compound	symmetry	case	theory	remark	result	lab value
orthorhombic Ba2SnN2	Cmce	-	r2SCAN meta-GGA	-	energy of formation -0.61 eV per atom	-
monoclinic Ag2B2Se3S	C2	-	r2SCAN meta-GGA	-	bulk over shear modulus 3.66; longitudinal sound speed 4.38 km/s; transverse sound speed 1.96 km/s; mean sound speed 2.21 km/s; Debye temperature 250 K; minimum lattice thermal conductivity 0.67 W/(m K)	-
SrAgVTe3	P21/m	-	r2SCAN+rVV10	-	net moment 0.33 μB per atom	-
monoclinic barium pentatitanate (BaTi5O11)	P21/c	interstitial H, at the allowed chemical potentials that minimize its formation energy	r2SCAN with HSE06 band edges	further charges may be stable	formation energy with Fermi level in mid gap -0.35 eV	-
hexagonal dinickel phosphide (Ni2P)	P-62m	(10-10) slab, Ni termination above P, Ni and Ni2P	r2SCAN meta-GGA	-	outer atoms move out from slab middle (Ni) -0.29 Å	-
YTa0.65Nb0.35O4	C2/c	chemically disordered alloy	r2SCAN meta-GGA	-	energy of formation -3.52 eV per atom	-
triclinic cobalt pyroborate (Co2B2O5)	P-1	(10-1) slab, O termination above Co	r2SCAN+U	-	filled surface states above valence top 0.34 eV; empty surface states below conduction bottom 0.33 eV; tensile surface stress averaged over directions 0.7 N/m	-
DyPS4	I41/acd	S vacancy, site 32g at 0.09 0.11 0.0, in the growth that favours it most	r2SCAN with HSE06 band edges	further charges may be stable	formation energy with Fermi level at valence band top (charge +2) -0.89 eV; formation energy with Fermi level at valence band top (charge +1) -0.16 eV; formation energy with Fermi level at valence band top (charge 0) 0.90 eV	-
Zn0.25Ge0.75Se	Pnma	chemically disordered alloy	HSE06 hybrid DFT	-	calculated band gap with spin-orbit coupling 1.90 eV; calculated least direct gap 2.09 eV	-
monoclinic Cu2ZrTe3	C2/m	Tb-on-Cu substitution, most favourable growth environment for this defect, position 4i, (x, y, z) = (0.05, 0, 0.15)	r2SCAN+rVV10 with HSE06 band edges	further charges may be stable	formation energy with Fermi level at valence band top (charge +2) 2.27 eV; formation energy with Fermi level at valence band top (charge +1) 2.33 eV; formation energy with Fermi level at valence band top (charge 0) 2.57 eV	-
InVF6	P-31c	-	r2SCAN+U	-	electron mass (along c) 11 m_e	-
hexagonal tantalum monosulfide (TaS)	P-6m2	-	vdW-DF3-opt2	-	net moment 0.00 μB per atom	-
YRhH6	R-3m	-	PET-MAD-S 1.6 (machine-learned potential)	without LO-TO splitting	top optical phonon 2092 cm⁻¹	-
orthorhombic MnFe3B2	Fdd2	-	PBEsol+DMFT at 600 K with a fixed double counting	-	magnetic ions' share of the states at the poorer edge of the gap by DMFT, taken as 0 if there is no gap or a wide band sets it 0.00 %	-
Sr2Ti2As2OF2	I4/mmm	-	r2SCAN meta-GGA	-	energy above hull 0.0 meV/atom; cohesive energy 5.23 eV/atom; density 4.93 g/cm³	-
tetragonal NaNdO2	I41/amd	-	r2SCAN meta-GGA	-	field gradient Vzz (Na) 2.20 ×10²¹ V/m²; field gradient's asymmetry (Na) 0.00; quadrupole coupling size (Na) 5.52 MHz; highest NQR line (Na) 2.76 MHz; field gradient Vzz (O) -1.64 ×10²¹ V/m²; field gradient's asymmetry (O) 0.79	-
rhombohedral Zr3Al4C6	R-3m	-	r2SCAN meta-GGA	-	thermal pressure at 300 K (a) 3.2 MPa/K; thermal pressure at 300 K (b) 3.2 MPa/K; thermal pressure at 300 K (c) 3.9 MPa/K	-
Sc4BSe3	Cmmm	-	r2SCAN meta-GGA	-	unscreened plasma energy of free electrons 3.32 eV; least unscreened plasma energy over polarisations 2.97 eV; lowest plasmon 18.14 eV; sunlight absorbed by an opaque piece 63 %; daylight through a 10 nm film 50 %; width of hyperbolic range 0.01 eV	-
monoclinic C6H6BFO2	P21/c	-	r2SCAN+rVV10	-	elastic constant (C44) 4.8 GPa; elastic constant (C55) 18.3 GPa; elastic constant (C66) 11.1 GPa; elastic constant (C15) 15.0 GPa; elastic constant (C25) -4.9 GPa; elastic constant (C35) 11.9 GPa	-
HfZr2Ni2	P4/mbm	-	r2SCAN meta-GGA	-	mean Bader basin volume (Hf) 19.5 Å³; mean Bader basin volume (Zr) 15.1 Å³; mean Bader basin volume (Ni) 19.1 Å³	-
TiAs	P-6m2	-1% biaxial strain in the (0001) plane	HSE12s	-	lowest optical phonon at the zone centre (negative if imaginary) 249.9 cm⁻¹	-
chalcopyrite AgInSe2	I-42d	-	r2SCAN with spin–orbit coupling	The undoped crystal's own electrons and holes change the coefficient by 10 μV/K or more up to 10¹⁸ per cm³ at 600 K and up to 10¹⁹ at 900 K, and the second set's often at heavier doping and lower temperature too. Those values, of which some even have their sign reversed, hang on the gap, and on giving electrons and holes the same relaxation time. r2SCAN usually makes a gap too narrow. HSE06 gives these bands a gap of 0.90 eV	undoped Seebeck coefficient (a, 300 K) -516 μV/K; undoped Seebeck coefficient (a, 600 K) -258 μV/K; undoped Seebeck coefficient (a, 900 K) -176 μV/K; undoped Seebeck coefficient (c, 300 K) -395 μV/K; undoped Seebeck coefficient (c, 600 K) -244 μV/K; undoped Seebeck coefficient (c, 900 K) -172 μV/K	-
trigonal manganese bromide (MnBr2)	P-3m1	-	r2SCAN+U+rVV10	-	mean field temperature 13 K; Curie Weiss temperature 5.5 K	Curie-Weiss temperature = -2 K
rhombohedral Mn2AuC	R-3m	Li-on-Au substitution, doped with 25% lithium	r2SCAN+rVV10	-	density of states within about 0.4 eV of the Fermi level 0.387 states/eV per atom; spin polarisation near the Fermi level -47.87 %; net spin moment of the cell 22.36 μB; largest spin moment on one atom 2.913 μB	-
monoclinic CsRbPbSe2	C2/m	-	r2SCAN+rVV10	-	energy above hull 87 meV/atom; cohesive energy 3.02 eV/atom; density 4.26 g/cm³; formation energy with spin-orbit coupling -0.975 eV/atom	-
orthorhombic Ba3FeO5	Pnma	-	r2SCAN+U	-	nearest neighbours (Fe–O) 1.77 Å; nearest neighbours (Ba–O) 2.57 Å	-
rhombohedral GaGeSe	R-3m	-	r2SCAN with spin–orbit coupling	The undoped crystal's own electrons and holes change the coefficient by 10 μV/K or more up to 10¹⁸ per cm³ at 900 K, and the second set's often at heavier doping and lower temperature too. Those values hang on the gap, and on giving electrons and holes the same relaxation time. r2SCAN usually makes a gap too narrow. HSE06 gives these bands a gap of 0.98 eV	undoped Seebeck coefficient (a, 600 K) -333 μV/K; undoped Seebeck coefficient (a, 900 K) -230 μV/K; undoped Seebeck coefficient (c, 600 K) -164 μV/K; undoped Seebeck coefficient (c, 900 K) -134 μV/K	-
orthorhombic Ra(OH)Br	Pnma	-	r2SCAN shifted to the HSE06 gap	-	refractive index at 589 nm (along a) 1.77; refractive index at 589 nm (along b) 1.80; refractive index at 589 nm (along c) 1.77	-
tetragonal Pd9ZnBi2	P4/mmm	-	r2SCAN meta-GGA	-	unscreened plasma energy of free electrons 2.05 eV; plasmonic quality −ε1/ε2 at 633 nm 0.12; sunlight absorbed by an opaque piece 35 %; daylight through a 10 nm film 13 %; width of hyperbolic range 0.00 eV; mean interband ε2 from 800 to 2500 nm 49	-
triclinic C14H15ClHg2I2N2OS	P-1	-	r2SCAN+rVV10	-	energy of formation -0.10 eV per atom	-
tetragonal Sr5Zn4Al	P4/mmm	-	r2SCAN meta-GGA	-	nearest neighbours (Sr–Zn) 3.35 Å; nearest neighbours (Sr–Al) 3.42 Å	-
tetragonal Nb5Pd4P4	I4/m	-	r2SCAN meta-GGA	-	rms displacement along one axis at 0 K (Nb) 0.035 Å; rms displacement along one axis at 0 K (Pd) 0.036 Å; rms displacement along one axis at 0 K (P) 0.044 Å	-